DFT results

Crystal; Symmetry; Theory; Result
Ra3Co2H12; P-3m1, #164; r2SCAN meta-GGA; "3d orbital population per Co atom (occupied states) 8.0; band center ε_3d − E_VBM of occupied Co states -0.65 eV; 1s orbital population per H atom (occupied states) 1.4; band center ε_1s − E_VBM of occupied H states -2.51 eV"
Ba5P2OS; Cmc2_1, #36; r2SCAN+rVV10 and r2SCAN; "11 component of the elastic stiffness tensor in Voigt notation 76.3 GPa; 12 component of the elastic stiffness tensor in Voigt notation 31.5 GPa; 13 component of the elastic stiffness tensor in Voigt notation 27.8 GPa; 22 component of the elastic stiffness tensor in Voigt notation 46.0 GPa; 23 component of the elastic stiffness tensor in Voigt notation 28.7 GPa; 33 component of the elastic stiffness tensor in Voigt notation 38.0 GPa"